DFT results

Within PET-OMAD-S (machine-learned potential), AuTa (P4/mmm) is found to have a conventional cell volume of 33.74 Å³, a number of atoms in the cell of 2 and a volume per atom of 16.87 Å³.

NpScCsS₅ (Cmcm) was studied in r2SCAN+rVV10, where its conventional cell volume equals 817.0 Å³ and its number of atoms in the cell equals 32.

NpFeY₂O₈ (Cmmm) was studied in r2SCAN+U, where its conventional cell volume equals 328.3 Å³, its number of atoms in the cell equals 24 and its volume per atom equals 13.68 Å³.

SrPdAuGe2 (F222) was studied in DFT-r2SCAN, where its conventional cell volume (20 atoms) equals 411.9 Å³ and its volume per atom equals 20.60 Å³.

Ga₂Cu₇Ca₃ (R-3m) was studied in DFT-r2SCAN, where its conventional cell volume (hexagonal axes, 36 atoms) equals 592.6 Å³.

Within DFT-HSE06, AgAl₃Sc₂Se₈ (Imm2) is found to have a conventional cell volume (28 atoms) of 651.4 Å³ and a volume per atom of 23.27 Å³.

B₃P₂As (P3m1) was studied in DFT-r2SCAN, where its conventional cell volume equals 73.89 Å³ and its number of formula units Z equals 1.

Within DFT-HSE06, Al5N2As3 (Imm2) is found to have a conventional cell volume of 336.0 Å³ and a number of atoms in the cell of 20.

In₃PtPd₂ (P-3m1) was studied in MS-B86bl, where its conventional cell volume (6 atoms) equals 104.8 Å³.

Within DFT-r2SCAN, InAg₂Au (P-6m2) is found to have a conventional cell volume (4 atoms) of 75.45 Å³ and a volume per atom of 18.86 Å³.

Within DFT-r2SCAN, BeHgS₂ (Pna2₁) is found to have a conventional cell volume of 308.2 Å³ and a number of formula units Z of 4.

Cu2S (P43212) was studied in DFT-r2SCAN, where its conventional cell volume (Z = 4) equals 174.7 Å³.

Within DFT-PBEsol, Al₇ScN₈ (Cm) is found to have a conventional cell volume of 348.8 Å³ and a number of atoms in the cell of 32.

RuWN (P4/nmm) was studied in DFT-PBE, where its conventional cell volume equals 69.80 Å³, its number of formula units Z equals 2 and its volume per atom equals 11.63 Å³.

Within DFT-HSE06, AuCu3-type uranium trialuminide (remark: not the ground state) is found to have a conventional cell volume of 79.64 Å³, a number of formula units Z of 1 and a volume per atom of 19.91 Å³.

TiZrNa₂RbCsO₆ (Amm2) was studied in MACE-MPA-0 (machine-learned potential), where its conventional cell volume (24 atoms) equals 413.9 Å³.